Simulation summary

r²SCAN predicts that tetragonal YbF$_{2}$ (space group P4$_{2}$/mnm) has an E$_{hull}$ of 102 meV atom⁻¹, a cohesive energy of the solid of 5.18 eV/atom, a density of states at the Fermi energy of 0.84 per eV per atom, a band-structure Sommerfeld coefficient γ$_{band}$ of 5.91 mJ/(mol K²), a D$_{calc}$ of 6.92 g/cm^3 and an E$_{form}$ (SOC) of -3.896 eV/atom. Experimentally, YbF2 (Fm-3m) has a density of 7.985 g/cm³ (293 K) and a formation enthalpy of -1184 kJ/mol (298 K).

r²SCAN predicts that monoclinic Th$_{2}$Fe$_{2}$Si$_{2}$C (space group C2/m) has an E$_{hull}$ of 0.0 meV atom⁻¹, a cohesive energy of the solid of 5.99 eV/atom, a density of states at the Fermi energy of 0.54 per eV per atom, a band-structure Sommerfeld coefficient γ$_{band}$ of 8.82 mJ/(mol K²), a D$_{calc}$ of 8.85 g/cm^3 and an E$_{form}$ (SOC) of -0.545 eV/atom.

r²SCAN predicts that tetragonal TiFeNi$_{2}$ (space group P4/mmm) has an E$_{hull}$ of 68 meV atom⁻¹, a cohesive energy of the solid of 4.96 eV/atom, a density of states at the Fermi energy of 0.39 per eV per atom, a band-structure Sommerfeld coefficient γ$_{band}$ of 3.64 mJ/(mol K²) and a D$_{calc}$ of 7.80 g/cm^3.

r²SCAN gives La2YGaO (space group P4/mmm) an E$_{hull}$ of 100 meV atom⁻¹, a cohesive energy of the solid of 5.03 eV/atom, a density of states at the Fermi energy of 0.63 per eV per atom, a band-structure Sommerfeld coefficient γ$_{band}$ of 7.50 mJ/(mol K²) and a D$_{calc}$ of 6.33 g/cm^3.

r²SCAN predicts that Fe5Co24 (space group I-43m) has an E$_{hull}$ of 61 meV atom⁻¹, a cohesive energy of the solid of 4.73 eV/atom, a density of states at the Fermi energy of 0.93 per eV per atom, a band-structure Sommerfeld coefficient γ$_{band}$ of 63.8 mJ/(mol K²) and a D$_{calc}$ of 8.80 g/cm^3.

r²SCAN predicts that tetragonal VCr$_{3}$Ir$_{12}$ (space group P4/mmm) has an E$_{hull}$ of 6 meV atom⁻¹, a cohesive energy of the solid of 6.61 eV/atom, a density of states at the Fermi energy of 0.68 per eV per atom, a band-structure Sommerfeld coefficient γ$_{band}$ of 25.8 mJ/(mol K²), a D$_{calc}$ of 18.9 g/cm^3 and an E$_{form}$ (SOC) of -0.321 eV/atom.

r2SCAN+rVV10 gives monoclinic Tl$_{6}$Se$_{2}$IBr$_{2}$ (space group C2/m) an E$_{hull}$ of 108 meV atom⁻¹, a cohesive energy of the solid of 2.74 eV/atom, a density of states at the Fermi energy of 0.41 per eV per atom, a band-structure Sommerfeld coefficient γ$_{band}$ of 10.6 mJ/(mol K²), a D$_{calc}$ of 7.53 g/cm^3 and an E$_{form}$ (SOC) of -0.494 eV/atom.

r²SCAN predicts that tetragonal Ca$_{2}$Cu$_{3}$InGa$_{4}$ (space group P-4m2) has an E$_{hull}$ of 48 meV atom⁻¹, a cohesive energy of the solid of 3.31 eV/atom, a density of states at the Fermi energy of 0.38 per eV per atom, a band-structure Sommerfeld coefficient γ$_{band}$ of 8.9 mJ/(mol K²) and a D$_{calc}$ of 5.92 g/cm^3.

r²SCAN predicts that tetragonal Ti$_{10}$AuSb$_{5}$ (space group I422) has an E$_{hull}$ of 0.0 meV atom⁻¹, a cohesive energy of the solid of 4.50 eV/atom, a density of states at the Fermi energy of 0.64 per eV per atom, a band-structure Sommerfeld coefficient γ$_{band}$ of 24.3 mJ/(mol K²), a D$_{calc}$ of 7.28 g/cm^3 and an E$_{form}$ (SOC) of -0.573 eV/atom.

r²SCAN predicts that Na2Cu2MnSe4 (space group C2/m) has an E$_{hull}$ of 18 meV atom⁻¹, a cohesive energy of the solid of 3.33 eV/atom, a density of states at the Fermi energy of 0.51 per eV per atom, a band-structure Sommerfeld coefficient γ$_{band}$ of 10.89 mJ/(mol K²) and a D$_{calc}$ of 4.96 g/cm^3.

r²SCAN gives orthorhombic ZrTa$_{2}$NbB$_{4}$ (space group Pmm2) an E$_{hull}$ of 26 meV atom⁻¹, a cohesive energy of the solid of 7.43 eV/atom, a density of states at the Fermi energy of 0.23 per eV per atom, a band-structure Sommerfeld coefficient γ$_{band}$ of 4.24 mJ/(mol K²), a D$_{calc}$ of 10.36 g/cm^3 and an E$_{form}$ (SOC) of -0.831 eV/atom.

r²SCAN gives FeRh6Al (space group C2/m) an E$_{hull}$ of 60 meV atom⁻¹, a cohesive energy of the solid of 5.41 eV/atom, a density of states at the Fermi energy of 0.77 per eV per atom, a band-structure Sommerfeld coefficient γ$_{band}$ of 14.48 mJ/(mol K²) and a D$_{calc}$ of 10.71 g/cm^3.

r2SCAN+rVV10 gives monoclinic Hg₂RuF₆ (space group C2/m) an E$_{hull}$ of 0.0 meV atom⁻¹, a cohesive energy of the solid of 3.20 eV/atom, a density of states at the Fermi energy of 0.19 per eV per atom, a band-structure Sommerfeld coefficient γ$_{band}$ of 4.14 mJ/(mol K²), a D$_{calc}$ of 7.58 g/cm^3 and an E$_{form}$ (SOC) of -1.692 eV/atom.

r²SCAN gives tetragonal La$_{2}$YGaN (space group P4/mmm) an E$_{hull}$ of 108 meV atom⁻¹, a cohesive energy of the solid of 4.90 eV/atom, a density of states at the Fermi energy of 0.42 per eV per atom, a band-structure Sommerfeld coefficient γ$_{band}$ of 4.90 mJ/(mol K²) and a D$_{calc}$ of 6.09 g/cm^3.

r²SCAN predicts that hexagonal Na$_{2}$LiAu$_{3}$ (space group P6$_{3}$/mmc) has an E$_{hull}$ of 0.0 meV atom⁻¹, a cohesive energy of the solid of 2.78 eV/atom, a density of states at the Fermi energy of 0.25 per eV per atom, a band-structure Sommerfeld coefficient γ$_{band}$ of 3.54 mJ/(mol K²), a D$_{calc}$ of 9.28 g/cm^3 and an E$_{form}$ (SOC) of -0.449 eV/atom.

r2SCAN+rVV10 predicts that monoclinic Sn$_{4}$AsSe$_{7}$ (space group Cm) has an E$_{hull}$ of 62 meV atom⁻¹, a cohesive energy of the solid of 3.34 eV/atom, a density of states at the Fermi energy of 0.33 per eV per atom, a band-structure Sommerfeld coefficient γ$_{band}$ of 9.4 mJ/(mol K²), a D$_{calc}$ of 5.84 g/cm^3 and an E$_{form}$ (SOC) of -0.344 eV/atom.

r²SCAN gives monoclinic Sc$_{4}$GeTe$_{2}$S (space group P2/m) an E$_{hull}$ of 22 meV atom⁻¹, a cohesive energy of the solid of 4.90 eV/atom, a density of states at the Fermi energy of 0.41 per eV per atom, a band-structure Sommerfeld coefficient γ$_{band}$ of 7.76 mJ/(mol K²), a D$_{calc}$ of 5.02 g/cm^3 and an E$_{form}$ (SOC) of -1.455 eV/atom.

r²SCAN gives hexagonal Ba$_{4}$Au$_{9}$In$_{13}$ (space group P-6m2) an E$_{hull}$ of 0.0 meV atom⁻¹, a cohesive energy of the solid of 3.28 eV/atom, a density of states at the Fermi energy of 0.41 per eV per atom, a band-structure Sommerfeld coefficient γ$_{band}$ of 25.0 mJ/(mol K²), a D$_{calc}$ of 9.67 g/cm^3 and an E$_{form}$ (SOC) of -0.594 eV/atom.

r²SCAN predicts that orthorhombic ThCo$_{2}$SiC (space group Cmcm) has an E$_{hull}$ of 43 meV atom⁻¹, a cohesive energy of the solid of 5.99 eV/atom, a density of states at the Fermi energy of 0.55 per eV per atom, a band-structure Sommerfeld coefficient γ$_{band}$ of 6.50 mJ/(mol K²), a D$_{calc}$ of 9.23 g/cm^3 and an E$_{form}$ (SOC) of -0.463 eV/atom.

r²SCAN predicts that Ca3Au9Sn2 (space group Immm) has an E$_{hull}$ of 40 meV atom⁻¹, a cohesive energy of the solid of 3.64 eV/atom, a density of states at the Fermi energy of 0.34 per eV per atom, a band-structure Sommerfeld coefficient γ$_{band}$ of 11.2 mJ/(mol K²), a D$_{calc}$ of 11.61 g/cm^3 and an E$_{form}$ (SOC) of -0.524 eV/atom.

r²SCAN gives Zn6GaAl5 (space group Cmmm) an E$_{hull}$ of 55 meV atom⁻¹, a cohesive energy of the solid of 2.41 eV/atom, a density of states at the Fermi energy of 0.29 per eV per atom, a band-structure Sommerfeld coefficient γ$_{band}$ of 8.3 mJ/(mol K²) and a D$_{calc}$ of 5.37 g/cm^3.

r2SCAN+rVV10 predicts that tetragonal Sn$_{5}$SbTe$_{4}$ (space group I4/m) has an E$_{hull}$ of 16 meV atom⁻¹, a cohesive energy of the solid of 3.23 eV/atom, a density of states at the Fermi energy of 0.36 per eV per atom, a band-structure Sommerfeld coefficient γ$_{band}$ of 8.4 mJ/(mol K²), a D$_{calc}$ of 6.60 g/cm^3 and an E$_{form}$ (SOC) of -0.204 eV/atom.

r²SCAN gives rhombohedral Y$_{8}$Ge$_{3}$SeS$_{4}$ (space group R-3m) an E$_{hull}$ of 20 meV atom⁻¹, a cohesive energy of the solid of 5.53 eV/atom, a density of states at the Fermi energy of 0.22 per eV per atom, a band-structure Sommerfeld coefficient γ$_{band}$ of 8.2 mJ/(mol K²) and a D$_{calc}$ of 5.05 g/cm^3.

r²SCAN gives tetragonal BaIn$_{6}$ (space group P4/nbm) an E$_{hull}$ of 36 meV atom⁻¹, a cohesive energy of the solid of 2.68 eV/atom, a density of states at the Fermi energy of 0.27 per eV per atom, a band-structure Sommerfeld coefficient γ$_{band}$ of 4.41 mJ/(mol K²) and a D$_{calc}$ of 6.56 g/cm^3.